Computed values

NaInGa4Se8 in P-42m; PBEsol0; computed direct gap E_g,dir: 2.397 eV
Li2Al2GeO6 in C2/m; SevenNet-l3i5 (machine-learned potential); V/N: 9.4 Å³/atom
Sc3MgIn in Cmcm; r²SCAN; crystallographic density D_x: 3.95 g/cm³; formation energy with respect to competing phases: 18 meV atom⁻¹; energy of cohesion: 3.52 eV per atom; electronic DOS g(E_F): 0.66 per eV per atom
AgAl2PSeS in Cmc21; HSE06; computed E_g^dir: 2.36 eV; computed band gap including spin-orbit coupling: 2.30 eV; crystallographic density D_x: 3.80 g/cm³; formation energy with respect to competing phases: 33 meV atom⁻¹
CeIn3 in Pm-3m, (110) surface, ending in 2 In over CeIn and, on the other side, ending in CeIn over 2 In; r²SCAN; mean specific surface energy: 0.89 J/m2; directionally averaged mean tensile surface stress f: 0.5 N/m
CaRh3Zn2 in P6/mmm; r²SCAN; V_zz(Ca): 0.11 ×10²¹ V/m²; EFG asymmetry (Ca): 0.00; absolute value of eQV_zz/h at the calcium nucleus: 0.110 MHz; highest pure quadrupole resonance frequency of calcium: 0.024 MHz; V_zz(Rh): 7.09 ×10²¹ V/m²; EFG asymmetry (Rh): 0.54
GeS, N_S defect in a sheet, dopant: N, 3.7%; HSE06 (remark: doubtful: a missing or small moment may come from starting with too little spin, or none); workfunction: 6.30 eV
Sr2Ni2Cu in R-3m; r²SCAN+rVV10; V/N: 25.8 Å³/atom
Na2MnGeO4 in Pc; r²SCAN+U and HSE06; elastic constant C11: 98.7 GPa; elastic constant C12: 46.4 GPa; elastic constant C13: 59.1 GPa; elastic constant C22: 109 GPa; elastic constant C23: 70.6 GPa; elastic constant C33: 107 GPa
MgIrAl in P-62m; r²SCAN; D(E_F): 0.31 per eV per atom
La2ZnSn2 in C2/m; r²SCAN; K_0: 54 GPa
ordered Cs0.5Rb0.5Br2 in C2/m; r²SCAN+SOC; V/N: 44.2 Å³/atom